{"compound": "Zr3Sn2Se8", "space_group": "C2/m", "system": "Zr_i center, in the growth that favours it most", "method": "r2SCAN+rVV10 with HSE06 band edges", "remark": "further charges may be stable", "defect formation energy at mid-gap [eV]": -0.24}
{"compound": "Cd3ZnS4", "space_group": "P-43m", "system": "Al on Zn's site, in the growth that favours it most", "method": "r2SCAN with HSE06 band edges", "defect formation energy at mid-gap [eV]": -0.76}
{"compound": "La3CuSnSe7", "space_group": "P63", "system": "V_La center, in the growth that favours it most", "method": "r2SCAN+rVV10 with HSE06 band edges", "defect formation energy at mid-gap [eV]": 1.58}
{"compound": "Cd3Se2S", "space_group": "Cc", "system": "N_S center, in the growth that favours it most", "method": "r2SCAN+rVV10 with HSE06 band edges", "defect formation energy at mid-gap [eV]": 2.89}
{"compound": "BaGe2O5", "space_group": "Cmce", "system": "Ge vacancy, site 8f at 0 -0.0 0.36, in the growth that favours it most", "method": "r2SCAN with HSE06 band edges", "defect formation energy at mid-gap [eV]": 4.70}
{"compound": "BiRhSe", "space_group": "P213", "system": "Cl_Se center, in the growth that favours it most", "method": "r2SCAN with HSE06 band edges", "remark": "further charges may be stable", "defect formation energy at mid-gap [eV]": 0.50}
{"compound": "BaMg(CO3)2", "space_group": "R-3", "system": "interstitial H, in the growth that favours it most", "method": "r2SCAN with HSE06 band edges", "defect formation energy at mid-gap [eV]": 1.82}
{"compound": "C7H7LiO4", "space_group": "P21/c", "system": "F_O center, site 4e at 0.07 0.14 0.79, in equilibrium with the phases into which the crystal would decompose", "method": "r2SCAN+rVV10 with HSE06 band edges", "defect formation energy at mid-gap [eV]": 1.78}